Simulation summary

- CsScMo2O8 (P-3m1): r²SCAN+rVV10 theoretical maximum bandgap in the neighbourhood of the Fermi energy 4.125 eV, theoretical energy separation between the highest filled and lowest empty states 4.125 eV